| crystal | symmetry | method | result |
|---|---|---|---|
| ScNbRu | Pmmm | r²SCAN-L | volume of the conventional unit cell 208.5 Å³; number of atoms in the cell 12; volume per atom 17.37 Å³ |
| Ge2Si3C3Sn2 | No. 160 | LDA | cell volume (hexagonal axes, Z = 3) 476.1 Å³ |
| Li6NBr3 | I4/m | r2SCAN | unit cell volume (Z = 2) 353.8 Å³; volume per atom 17.69 Å³ |
| CuCm2(SO4)2(TeO3)2 | P-1 | r²SCAN+U | conventional cell volume 294.0 Å³; number of atoms in the cell 21 |